Computed values

We ran r²SCAN on KH2PO3S (No. 8) and found that its heat capacity at 50 K and constant volume is 33.6 J/(mol K), its heat capacity at 100 K and constant volume is 63.2 J/(mol K), its heat capacity at 200 K and constant volume is 95.2 J/(mol K), its heat capacity at 298 K and constant volume is 117.6 J/(mol K), its heat capacity at 600 K and constant volume is 156.0 J/(mol K) and its heat capacity at 1000 K and constant volume is 176.8 J/(mol K).
We ran r²SCAN on Bi2MgTiO6 (bismuth magnesium titanate) (No. 146) and found that its heat capacity at 50 K and constant volume is 40 J/(mol K), its heat capacity at 100 K and constant volume is 87 J/(mol K), its heat capacity at 200 K and constant volume is 163 J/(mol K), its heat capacity at 298 K and constant volume is 200 J/(mol K), its heat capacity at 600 K and constant volume is 235 J/(mol K) and its heat capacity at 1000 K and constant volume is 244 J/(mol K).
When W3O8 (Pbam) is calculated with r2SCAN+U, the heat capacity at 50 K and constant volume is 26 J/(mol K), the heat capacity at 100 K and constant volume is 77 J/(mol K), the heat capacity at 200 K and constant volume is 158 J/(mol K), the heat capacity at 298 K and constant volume is 202 J/(mol K), the heat capacity at 600 K and constant volume is 251 J/(mol K) and the heat capacity at 1000 K and constant volume is 265 J/(mol K).
When petedunnite (CaZnSi2O6) (C2/c) is calculated with r²SCAN, the heat capacity at 50 K and constant volume is 19 J/(mol K), the heat capacity at 100 K and constant volume is 64 J/(mol K), the heat capacity at 200 K and constant volume is 131 J/(mol K), the heat capacity at 298 K and constant volume is 169 J/(mol K), the heat capacity at 600 K and constant volume is 220 J/(mol K) and the heat capacity at 1000 K and constant volume is 237 J/(mol K).